Computed values

1. Hf₃CoPd₂Si₃ (space group P2₁/m, no. 11): GGA-PBE magnetic moment 0.00 μB per formula unit
2. NaCu₃MnSe₄ (space group P-43m, no. 215): r2SCAN meta-GGA magnetic moment 3.00 μB per formula unit
3. ZrPt₂₇Au₁₇B₆ (space group P3m1, no. 156): DFT-LDA magnetic moment 0.00 μB per formula unit
4. Cu₄AlGaO₇ (space group P6₃/mmc, no. 194): MGGAC (remark: another spin order may be lower) magnetic moment 4.00 μB per formula unit
5. LiSm₂YTe₅ (space group C2/c, no. 15): r2SCAN meta-GGA (remark: 4f moments left out) magnetic moment 0.00 μB per formula unit
6. Ni₅SiBi (space group Cmcm, no. 63): DFT-LDA magnetic moment 0.00 μB per formula unit
7. Mg₃InB₄ (space group P-6m2, no. 187): r2SCAN meta-GGA magnetic moment 0.00 μB per formula unit
8. double perovskite Sr₂TmRuO₆: r2SCAN meta-GGA (remark: 4f moments left out) magnetic moment 0.00 μB per formula unit
9. TiPtSe₂Te₂ (space group P-3m1, no. 164): GGA-PBEsol magnetic moment 0.00 μB per formula unit
10. Zn₂MnGe₂ (space group Imm2, no. 44): WC (remark: another spin order may be lower) magnetic moment 2.89 μB per formula unit
11. Mg₂PtZnIn₂ (space group F222, no. 22): GGA-PBE magnetic moment 0.00 μB per formula unit
12. La₃Co₃Sb₄ (space group I-43d, no. 220): GGA-PBE (remark: another spin order may be lower) magnetic moment 3.73 μB per formula unit
13. YZrAsS (space group P4/nmm, no. 129): r2SCAN meta-GGA magnetic moment 0.00 μB per formula unit
14. LaHg2 (space group P6/mmm): GGA-PBE magnetic moment 0.00 μB per formula unit
15. ZnNi₃S₄ (space group R3m, no. 160): r2SCAN+rVV10 (remark: the magnetic order is undecided) magnetic moment 0.00 μB per formula unit
16. ZrCrN₂ (space group P-3m1, no. 164): LDA (VWN) (remark: not the ground state) magnetic moment 2.22 μB per formula unit
17. Nb2TeSeBr6 (space group P2): r2SCAN+D4 magnetic moment 0.00 μB per formula unit
18. Zr2RuCo (space group R-3m): r2SCAN meta-GGA (remark: not the ground state) magnetic moment 0.00 μB per formula unit
19. K2NiCl5 (space group I4mm): r2SCAN meta-GGA magnetic moment 1.00 μB per formula unit
20. Cu10HgZn4Ge4SiTe20 (space group I-4): HSE06 hybrid DFT magnetic moment 0.00 μB per formula unit
21. AgCuGa₂Al₈S₁₆ (space group I-4m2, no. 119): HSE06 hybrid DFT magnetic moment 0.00 μB per formula unit
22. MgZnSnSiAs₄ (space group I-4, no. 82): r2SCAN+rVV10 magnetic moment 0.00 μB per formula unit
23. Be₂Sn₂As₃P (space group C2, no. 5): r2SCAN meta-GGA magnetic moment 0.00 μB per formula unit
24. FeB₂O₄ (space group C2/c, no. 15): r2SCAN meta-GGA magnetic moment 0.00 μB per formula unit